compound, space group, case, method, remark, result
TaRuSi (tantalum ruthenium silicide), Ima2, -, r2SCAN, -, volume 15 A^3/atom
MnNbO3 (manganese niobium oxide), R-3c, ferromagnetic (0001) planes stacked antiferromagnetically, r2SCAN, -, net magnetic moment μ 0.0 μB/atom
yttrium titanium oxysulfide, I4/mmm, 300 K, r2SCAN, -, cubic anharmonic force as a percentage of the harmonic force at classical thermal displacements 15; percentage of the inverse lifetime of heat-carrying phonons due to four-phonon collisions 6; coherences' conductivity κC as a percentage of total lattice thermal conductivity 7
ScRh3In2 intermetallic, P-3m1, -, r2SCAN, -, elastic modulus c11 268 GPa; elastic modulus c12 118 GPa; elastic modulus c13 112 GPa; elastic modulus c33 279 GPa; elastic modulus c44 57.4 GPa; elastic modulus c14 -20.8 GPa
Hg5I2 (mercury iodide), C2/m, -, r2SCAN+rVV10, -, mean atoms-in-molecules (AIM) charge on Hg 0.12 e; mean atoms-in-molecules (AIM) charge on I -0.30 e
Li2Mg3Si2 (lithium magnesium silicide), R3m, (01-15) surface plane, r2SCAN+rVV10, -, surface energy 0.9 J m-2
zinc orthosilicate phase II, -, "carbon dopant on a zinc site (CZn), sublattice concentration 1/8", PET-OMat-S+D3(BJ) (machine-learned potential), -, substitution energy 6.6 eV
"non-crystalline O-Al-Hf (25 at.% Al and 12.5 at.% Hf, balance O)", -, "chlorine dopant on an oxygen site (ClO), average over sites", HSE06, this method failed its lab check; a learned potential made the glass; the carrier often lies away from the defect, trap level Et − Ev (+/0) 4.80 eV; trap depth Ec − Et (+/0) 0.93 eV; trap level Et − Ev (0/−) 4.54 eV; trap depth Ec − Et (0/−) 1.19 eV; trap level Et − Ev (+/−) 4.67 eV; trap depth Ec − Et (+/−) 1.06 eV
Ca2Ir2In3Al, Cm, -, r2SCAN, -, density of states at the Fermi level with spin-orbit coupling 0.49 per eV per atom
Ir2ZnB2 (iridium zinc boride), I4/mmm, -, r2SCAN, -, bulk modulus 247 GPa
Ba2Pd12Sn7, P-3, -, r2SCAN, -, EFG Vzz (Ba) 0.10 ×10²¹ V/m²; EFG asymmetry (Ba) 0.00; magnitude of the Ba quadrupole coupling constant 0.546 MHz; highest ν_NQR(Ba) 0.273 MHz
La4PSbAs2, Cmmm, "(001) biaxial strain, ε = -1.5%", r2SCAN, -, longest center-to-vertex distance in the Sb coordination polyhedron 3.199 Å; out-of-plane strain ε⊥ for the (001) orientation 1.081 %